Computed values

| formula | symmetry | functional | remark | result |
|---|---|---|---|---|
| NiP<sub>2</sub>TeO<sub>8</sub> | P-1, triclinic | r²SCAN+U | - | elastic constant (C11) 66.0 GPa; elastic constant (C12) -3.5 GPa; elastic constant (C13) 17.9 GPa; elastic constant (C22) 30.2 GPa; elastic constant (C23) 10.5 GPa; elastic constant (C33) 93.5 GPa |
| NiPt<sub>5</sub> | Cmmm, orthorhombic | r2SCAN meta-GGA | elastically unstable | elastic constant (C11) 465 GPa; elastic constant (C12) 182 GPa; elastic constant (C13) 177 GPa; elastic constant (C22) 398 GPa; elastic constant (C23) 96.2 GPa; elastic constant (C33) 411 GPa |
| CaCrO(AsO<sub>4</sub>) | C2/c, monoclinic | r²SCAN+U | elastically unstable | elastic constant (C11) 183 GPa; elastic constant (C12) 70.8 GPa; elastic constant (C13) 54.0 GPa; elastic constant (C22) 266 GPa; elastic constant (C23) 83.1 GPa; elastic constant (C33) 215 GPa |
| Zr<sub>2</sub>CSe | R3m, rhombohedral | r2SCAN meta-GGA | - | elastic constant (C11) 293 GPa; elastic constant (C12) 79.8 GPa; elastic constant (C13) 95.2 GPa; elastic constant (C33) 313 GPa; elastic constant (C44) 124 GPa; elastic constant (C14) -2.1 GPa |
| Ga2Sn2S5 | Pna21 | r2SCAN meta-GGA | - | elastic constant (C44) 25.9 GPa; elastic constant (C55) 12.6 GPa; elastic constant (C66) 10.8 GPa |
| YZr5N6 | C2/m | r2SCAN meta-GGA | - | elastic constant (C11) 443 GPa; elastic constant (C12) 138 GPa; elastic constant (C13) 156 GPa; elastic constant (C22) 444 GPa; elastic constant (C23) 161 GPa; elastic constant (C33) 421 GPa |
| Y<sub>3</sub>AuAl<sub>3</sub> | C2/m, monoclinic | r2SCAN meta-GGA | - | elastic constant (C46) 3.4 GPa |
| Sr<sub>3</sub>NiInO<sub>6</sub> | C2/c, monoclinic | r²SCAN+U | - | elastic constant (C11) 221 GPa; elastic constant (C12) 74.4 GPa; elastic constant (C13) 88.3 GPa; elastic constant (C22) 199 GPa; elastic constant (C23) 61.5 GPa; elastic constant (C33) 209 GPa |